{"formula": "LaCuN3", "sg": "R-3m", "xc": "PBEsol+DMFT", "Sommerfeld coefficient γ [mJ/(mol K²)]": 7.270}
{"formula": "MoW2S4Se2", "sg": "P-3m1", "xc": "PBEsol+DMFT", "Sommerfeld coefficient γ [mJ/(mol K²)]": 8.541}